crystal; space group; theory; hole eff. mass (a direction) [m_0]; c-axis hole mass mh,c [m_0]; hole effective mass along the b axis [m_0]
CaF6RbV; Imma, orthorhombic; r2SCAN+U; 3.0; 21; 34
Ba2CuTeS5; Cmc21; r2SCAN+rVV10; 0.36; 1.5; 32